Simulation summary

Crystal & Space group & Theory & avg. Bader vol. (C) [Å3] & avg. Bader vol. (H) [Å3] & avg. Bader vol. (N) [Å3] & avg. Bader vol. (Cl) [Å3] \\
\hline
C6H16ClN & P31c, No. 159 & r²SCAN+rVV10 & 9.3 & 6.1 & 8.6 & 33.5 \\